Simulation summary

Within r2SCAN+rVV10, Rb₂BaGeTe₄ (I4̄2m) is found to have a total magnetic moment of 0.00 μB/formula unit.